rock-salt AgCl [Fm-3m]; PBE; volume of the unit cell: 176.1 Å³; number of formula units Z: 4
Ta2V4O9 [P3c1]; r²SCANh; volume of the unit cell (30 atoms): 329.7 Å³
Li2ZrO3 (lithium zirconium oxide) [Cmmm]; LDA; volume of the unit cell (Z = 2): 125.2 Å³
NiAl3 (nickel trialuminide) [C2/m]; PBE; volume of the unit cell (Z = 2): 114.0 Å³
Ta2O5 (ditantalum pentoxide) [Pbam]; PBE; volume of the unit cell (14 atoms): 243.8 Å³
MgScZr3CN4 [Imm2]; r2SCAN; volume of the unit cell (20 atoms): 237.8 Å³
CsBH4 (cesium tetrahydridoborate) [F-43m]; SCAN0; volume of the unit cell: 383.8 Å³; number of atoms in the cell: 24
BaSrCaFeS6 [P42/mmc]; PBEsol; volume of the unit cell: 447.6 Å³; number of atoms in the cell: 20; volume per atom: 22.38 Å³
PdNi2 [P-3m1]; MACE-MPA-0 (machine-learned potential); volume of the unit cell: 37.89 Å³; number of formula units Z: 1
In2Al3As3Bi2 [Imm2]; r2SCAN; volume of the unit cell: 569.8 Å³; number of formula units Z: 2
LiTa(BO3)2 [R-3]; r²SCAN+U; volume of the unit cell (hexagonal axes): 295.2 Å³; number of formula units Z: 3; volume per atom: 9.840 Å³
Zr4PbO2 [P63/mmc]; r2SCAN; volume of the unit cell: 238.4 Å³; number of formula units Z: 2; volume per atom: 17.03 Å³
Ir2PtNi [I-4m2]; rMS-RPBEl; volume of the unit cell (8 atoms): 107.2 Å³; volume per atom: 13.40 Å³
Ti5Al11 [P4mm]; EAM (force field); volume of the unit cell: 266.3 Å³; number of atoms in the cell: 16
Rb3SmHo2Te6 [C2/m]; r²SCAN+rVV10; volume of the unit cell: 884.2 Å³; number of formula units Z: 2; volume per atom: 36.84 Å³
RuRh3Co5 [Fmm2]; r2SCAN; volume of the unit cell (36 atoms): 451.1 Å³; volume per atom: 12.53 Å³